First-principles data

r2SCAN with HSE06 band edges run on indium tellurate (In2TeO6) in P321, #150, Va_{O} defect, Wyckoff position 6g (0.13, 0.59, 0.27) (remark: further charges may be stable) finished: emission FWHM at room temperature for hole capture in charge state +1 = 0.64 eV
r2SCAN with HSE06 band edges run on CuBeGaSe3 in Cm, #8, Si_{Ga} defect (remark: further charges may be stable) finished: emission FWHM at room temperature for hole capture in charge state -1 = 0.45 eV
r2SCAN with HSE06 band edges run on BaLu2O4 in Pnma, #62, Va_{O} defect, 4c (0.07, 0.25, 0.57) (remark: further charges may be stable) finished: emission FWHM at room temperature for hole capture in charge state +1 = 0.55 eV
r2SCAN with HSE06 band edges run on NdBi2O4I in P4/mmm, #123, Te_{I} defect finished: FWHM at room temperature of the luminescence from electron capture by a centre of charge 0 = 0.34 eV
r2SCAN with HSE06 band edges run on CrVO4-type indium phosphate in Cmcm, #63, Va_{O} defect, Wyckoff site 8f, x = 0, y = 0.25, z = 0.06 (remark: further charges may be stable) finished: FWHM at room temperature of the luminescence from electron capture by a centre of charge +1 = 0.86 eV
r2SCAN with HSE06 band edges run on zinc-blende GaAs in F-43m, F on As's site finished: FWHM at room temperature of the luminescence from electron capture by a centre of charge +2 = 0.31 eV
r2SCAN with HSE06 band edges run on terbium tantalate (TbTaO4) in C2/c, #15, Tb_{i} defect (remark: further charges may be stable) finished: emission FWHM at room temperature for hole capture in charge state +2 = 0.51 eV
DD-RSH-CAM run on YAG (YAG) in Ia-3d, #230, Al_{i} defect (remark: further charges may be stable) finished: emission FWHM at room temperature for hole capture in charge state +2 = 0.97 eV